Simulation summary

Crystal; Symmetry; Method; Remark; Magnetic moment [μ_B/atom]
BaHg2; Imma; r2SCAN+rVV10; -; 0.00
WPo3O9; P-3; r2SCAN+rVV10; -; 0.00
Co3Ge; Fm-3m; DFT (r2SCAN); -; 1.11
TlSe-type InGaTe2; I4/mcm; DFT (r2SCAN); -; 0.00
Nb5W; P-3m1; DFT (r2SCAN); -; 0.00
NaSnAs; P6_3mc; HSEsol; -; 0.00
Pr2O2Te (praseodymium oxytelluride); I4/mmm; DFT (r2SCAN); 4f moments left out; 0.00
Ag3PS4 (silver thiophosphate); Pmn2_1; r2SCANh; -; 0.00
LuAuO2; P63/mmc; DFT (r2SCAN); -; 0.00
TmIr3B2; P6/mmm; DFT (r2SCAN); 4f moments left out; 0.00
BaCuO2 (barium cuprate); Cmcm; DFT (r2SCAN); -; 0.00
BaLaPS; P4/nmm; r2SCAN+rVV10; -; 0.00
MgCu2-type ThRu2; -; DFT-LDA; -; 0.00
Cs2SrGeO4; P2_1/m; DFT (r2SCAN); -; 0.00
TlSn4SbO12; P21212; DFT (r2SCAN); -; 0.00
La2NiGe; Amm2; DFT (r2SCAN); -; 0.00